Calculated properties

* BaGe3 (space group P63/mmc, no. 194): r2SCAN F_vib(50 K) 19 meV per atom, F_vib(100 K) 12 meV per atom, F_vib(200 K) -16 meV per atom, F_vib(298 K) -56 meV per atom, F_vib(600 K) -222 meV per atom, F_vib(1000 K) -503 meV per atom
* Rh2(SeO3)3 (space group P63/m): r2SCAN F_vib(50 K) 71 meV per atom, F_vib(100 K) 69 meV per atom, F_vib(200 K) 60 meV per atom, F_vib(298 K) 43 meV per atom, F_vib(600 K) -43 meV per atom, F_vib(1000 K) -211 meV per atom